Computed values

a learned potential, at 300 K with vibrations, on a structure that the potential relaxed and DFT didn't predicts that BiScO4 in Cmmm has a V(300 K) from an ML potential including phonons of 12.68 A^3/atom.